Calculated properties

## fcc ScH2
DFT (r2SCAN) results
energy above hull: 0.0 meV/atom
cohesive energy: 3.65 eV/atom
states at Fermi level: 0.22 per eV per atom
unenhanced Sommerfeld coefficient: 1.59 mJ/(mol K²)
density: 2.89 g/cm³
observed: density 2.851 g/cm³ (CaF2 type, 298 K)

## tetragonal RhPdZnSn [#119]
DFT (r2SCAN) results
energy above hull: 80 meV/atom
cohesive energy: 4.03 eV/atom
states at Fermi level: 0.38 per eV per atom
unenhanced Sommerfeld coefficient: 3.56 mJ/(mol K²)
density: 10.6 g/cm³
formation energy with spin-orbit coupling: -0.462 eV/atom

## SrAs3 [C2/m]
r²SCAN+rVV10 results
energy above hull: 0.0 meV/atom
cohesive energy: 3.53 eV/atom
states at Fermi level: 0.06 per eV per atom
unenhanced Sommerfeld coefficient: 0.56 mJ/(mol K²)
density: 5.19 g/cm³

## tetragonal Hf2Pd3Hg [#99]
DFT (r2SCAN) results
energy above hull: 0.0 meV/atom
cohesive energy: 4.94 eV/atom
states at Fermi level: 0.37 per eV per atom
unenhanced Sommerfeld coefficient: 5.22 mJ/(mol K²)
density: 13.75 g/cm³
formation energy with spin-orbit coupling: -0.714 eV/atom

## tetragonal CaFe4Ga8 [#139]
DFT (r2SCAN) results
energy above hull: 39 meV/atom
cohesive energy: 3.54 eV/atom
states at Fermi level: 0.47 per eV per atom
unenhanced Sommerfeld coefficient: 14.6 mJ/(mol K²)
density: 6.99 g/cm³

## hexagonal Y3Pd2AuIn3 [#189]
DFT (r2SCAN) results
energy above hull: 32 meV/atom
cohesive energy: 4.34 eV/atom
states at Fermi level: 0.57 per eV per atom
unenhanced Sommerfeld coefficient: 12.15 mJ/(mol K²)
density: 8.51 g/cm³
formation energy with spin-orbit coupling: -0.880 eV/atom

## Ni5Ge [Cmme]
DFT (r2SCAN) results
energy above hull: 41 meV/atom
cohesive energy: 4.65 eV/atom
states at Fermi level: 0.95 per eV per atom
unenhanced Sommerfeld coefficient: 13.38 mJ/(mol K²)
density: 9.32 g/cm³

## rhombohedral Sc2Co3Ru [#166]
DFT (r2SCAN) results
energy above hull: 3 meV/atom
cohesive energy: 5.08 eV/atom
states at Fermi level: 0.70 per eV per atom
unenhanced Sommerfeld coefficient: 9.90 mJ/(mol K²)
density: 7.02 g/cm³